Calculated properties

monoclinic IrNiCu4Ag (Cm, #8) | DFT-PBEsol | volume of the conventional unit cell (Z = 2) 174.0 Å³
V2Ir2Ge9 (Imm2) | hybrid DFT (HSE06) | unit cell volume (Z = 4) 1037 Å³
hexagonal Y5Pb3 (P6_3/mcm, #193) | DFT-PBEsol | volume of the unit cell 453.5 Å³ | number of formula units Z 2
monoclinic Na6Al2As3P (Cm, #8) | PET-OMat-S (machine-learned potential) | cell volume (24 atoms) 584.7 Å³
monoclinic YAu3P2 (Cm, #8) | r²SCAN+rVV10 | cell volume 3072 Å³ | number of formula units Z 24
cubic Rb2SiF6 (Fm-3m, #225) | DFT (r2SCAN) | unit cell volume 594.4 Å³ | number of atoms in the cell 36 | volume per atom 16.51 Å³
monoclinic SrGeS2 (Pm, #6) | DFT (r2SCAN) | unit cell volume (Z = 1) 94.00 Å³
calcite-type FeBO3 | r²SCAN+U | unit-cell volume (hexagonal axes, 30 atoms) 270.3 Å³
orthorhombic CrMnB8 (P2_12_12, #18) | DFT (r2SCAN) | unit cell volume (20 atoms) 145.2 Å³ | volume per atom 7.260 Å³
trigonal BaYPt2Ga2 (P-3m1, #164) | DFT (r2SCAN) | unit cell volume 139.5 Å³ | number of atoms in the cell 6
löllingite (FeAs2) | PET-OMAD-S+D3(BJ) (machine-learned potential) | conventional cell volume 85.68 Å³ | number of formula units Z 2
Ta4Cu3Al3Si2 (Amm2) | DFT-PBE | volume of the unit cell 344.4 Å³ | number of formula units Z 2
CaGa2Al2 (I4/mmm) | DFT (r2SCAN) | unit cell volume 197.0 Å³ | number of formula units Z 2
tetragonal NaLiBaZn (P4mm, #99) | DFT (r2SCAN) | unit cell volume 126.0 Å³ | number of formula units Z 1
cubic Sr2ZnH6 (Fm-3m, #225) | r²SCAN+rVV10 | conventional cell volume 416.5 Å³ | number of formula units Z 4
alpha-Ta2C (P-3m1, #164) | DFT-PBEsol | conventional cell volume (Z = 1) 40.83 Å³
monoclinic HfPtSe4 (P2/m, #10) | rev-vdW-DF2 | cell volume V 139.0 Å³ | number of formula units Z 1 | volume per atom 23.16 Å³
AlGaN2 (P3m1) | AM05 | cell volume 43.96 Å³ | number of formula units Z 1 | volume per atom 10.99 Å³
Sn2WSe4Te2 (P3m1) | rev-vdW-DF2 | cell volume V 234.8 Å³ | number of formula units Z 1
monoclinic TaNb2VO10 (Pm, #6) | r²SCAN+D3(BJ) | conventional cell volume (14 atoms) 166.2 Å³ | volume per atom 11.87 Å³
tetragonal Hf3TaNb2Au2 (I4mm, #107) | DFT (r2SCAN) | unit cell volume (Z = 2) 304.3 Å³
monoclinic Rb2LaBiTe4 (P2/m, #10) | WC | conventional cell volume 310.4 Å³ | number of atoms in the cell 8
CeRu4Sb12 (Im-3) | RPBE | unit cell volume 840.8 Å³ | number of formula units Z 2
rhombohedral LuOF (R-3m, #166) | hybrid DFT (HSE06) | conventional cell volume (hexagonal axes) 225.4 Å³ | number of atoms in the cell 18